Computed values

formula, symmetry, system, functional, remark, result
CaIn2F8, C2/m, "Zr dopant on an In site, under the most favorable growth conditions for the defect", r2SCAN with HSE06 band edges, further charges may be stable, ΔEf(q = +1) with the Fermi energy at the VBM -5.03 eV; ΔEf(q = 0) with the Fermi energy at the VBM 0.47 eV; ΔEf(q = -1) with the Fermi energy at the VBM 7.78 eV
Cs2InAcBr6, P21/c, -, r2SCAN+rVV10, -, 5f-projected electron count per Ac site in the occupied bands 0.4; occupied Ac 5f band center relative to the valence band maximum -1.99 eV; 4p-projected electron count per Br site in the occupied bands 5.5; occupied Br 4p band center relative to the valence band maximum -2.18 eV
Pt(001) on Si3N4(10−10) (β-silicon nitride structure), -, -, r2SCAN+rVV10, this method failed its lab check, "work of separation 2.78 J m-2; effective work of adhesion min(W_sep, 2γ_metal) 2.78 J m-2; Young's contact angle 84 deg"
Ta3W2, I4/mmm, -, r2SCAN, -, mean imaginary dielectric constant ε₂ due to interband transitions at wavelengths of 800 to 2500 nm 25
BiSb3O9, P21/m, "Cl dopant on an O site, 2e (0.11, 0.25, 0.99), μi from equilibrium with the host's decomposition phases", r2SCAN with HSE06 band edges, further charges may be stable, defect formation energy at mid-gap 1.42 eV
ScTiIrGa, P4mm, -, r2SCAN, -, shortest Ti–Ir bond length 2.62 Å; shortest Ti–Ga bond length 2.73 Å; shortest Sc–Ir bond length 2.89 Å
Rb4Mn3SnCl12, Im-3m, -, r2SCAN+U+rVV10, -, shortest Mn–Cl bond length 2.44 Å; shortest Sn–Cl bond length 2.72 Å; shortest Rb–Cl bond length 3.64 Å
HgBeS2, I-42d, -, r2SCAN, -, electron density-of-states effective mass 0.25 m0; electron effective density of states (Nc) at room temperature 3.2e+18 per cm³; energy offset of the second conduction band from the first 0.78 eV; hole effective mass mh* 0.90 m0; DOS effective mass m*_DOS (holes) 1.0 m0; valence band effective density of states Nv at room temperature 2.5e+19 per cm³
La6SiP2Se3, C2/m, -, r2SCAN+rVV10, -, interband part of Im ε(ω) at a photon energy of 0.5 eV 1.7; interband part of Im ε(ω) at a photon energy of 0.75 eV 1.3; interband part of Im ε(ω) at a photon energy of 1 eV 2.1; interband part of Im ε(ω) at a photon energy of 1.25 eV 4.4; interband part of Im ε(ω) at a photon energy of 1.5 eV 4.9; interband part of Im ε(ω) at a photon energy of 2 eV 3.6
ordered Sr0.5Ca0.5Au2, P6/mmm, -, r2SCAN, -, absorption cross section per unit volume of a small sphere in water from 400 to 700 nm 24 μm²/μm³; absorption cross section per unit volume of a small sphere in water from 700 to 1350 nm 14 μm²/μm³
Sc2S2Te, Immm, under biaxial strain of +4.5% in the (100) plane, r2SCAN, -, strain energy Es 34.91 meV per atom; mean in-plane stress σ∥ (positive = tensile) 4.606 GPa
Sc4RhPd3, P4/mmm, -, r2SCAN, -, "plasma frequency 5.60 eV; rms electron group velocity at EF 6.03 ×10⁵ m/s; ρ0 × λ 10.0 ×10⁻¹⁶ Ω m²; min. plasma freq. 5.44 eV; ωp,max 5.89 eV; product of bulk resistivity and mean free path (ρ0λ) along the optimal axis 9.70 ×10⁻¹⁶ Ω m²"
HC(NH2)2FeS2, P-1, -, r2SCAN+rVV10, -, maximum local moment m_max 3.29 Bohr magnetons; volume magnetization μ0M 0.00 T; energy by which FM order is favored over the best competing order -600 meV per magnetic atom
cubic LaZn (111)/hexagonal Sc2O2S (0001) Schottky contact, -, -, r2SCAN+rVV10 with HSE06 band edges, this method failed a lab check: a barrier's change between two metals on one substrate, Ec − EF at the interface 0.47 eV; EF − Ev at the interface 2.77 eV
MgBeSn2P4, I-4, -, a search for surface states (r2SCAN+rVV10), may differ on a face or cut of like energy, calculated energy depth to which empty surface states extend into the bandgap 0.50 eV; calculated extension of filled surface states into the gap from the valence band edge 0.06 eV; calculated total in-gap energy width of surface states 0.55 eV
SrTcO3, Pnma, (011) surface, r2SCAN, -, surface energy 1.7 J m-2